## AlGa6La2 (#164)
r²SCAN results
number of 5d electrons per lanthanum atom in filled states: 2.2
lanthanum 5d band centre (filled states only, Fermi level at zero): -2.62 eV
number of 4f electrons per lanthanum atom in filled states: 0.2
lanthanum 4f band centre (filled states only, Fermi level at zero): -1.58 eV
number of 4s electrons per gallium atom in filled states: 1.1
gallium 4s band centre (filled states only, Fermi level at zero): -6.26 eV

## trirubidium hydrogen diselenate (Rb3HSe2O8) (#12)
r²SCAN results
m_e*[100]: 0.55 m_0
effective electron mass along c*: 0.60 m_0
electron effective mass along [010]: 0.60 m_0

## MgIr3S6O24 (#146)
r²SCAN results
K/μ: 1.75
longitudinal speed of sound: 5.09 km/s
shear sound velocity: 2.90 km/s
average sound speed v_avg: 3.22 km/s
θ_D: 413 K
minimum lattice contribution to the thermal conductivity: 1.1 W m-1 K-1

## CuPd2Hf (#123), neutral Pd monovacancy, 32-atom supercell
MS-B86bl results
density of states within about 0.4 eV of the Fermi energy: 0.337 states/eV per atom

## YRb3Sb2O6 (#164)
r²SCAN results
calculated electronic band gap: 3.2 eV

## BaCaSb2N2 (P-4m2)
r2SCAN+SOC results
remark: doubtful
density of states within about 0.2 eV of the Fermi energy: 0.389 states/eV per atom

## TiO5Se (#85)
r2SCAN+U+rVV10 results
theoretical density: 4.21 g/cm³
energy relative to competing phases: 35 meV/atom

## CsMgH3 (Pmmn)
r²SCAN results
m*_DOS (electrons): 0.57 m_0
conduction-band effective DOS at 300 K: 1.1e+19 per cm³
energy difference between the first and second conduction bands: 0.37 eV
hole effective mass m_p*: 1.9 m_0
density-of-states mass m_d* for holes: 2.0 m_0
valence-band effective DOS at 300 K: 7.2e+19 per cm³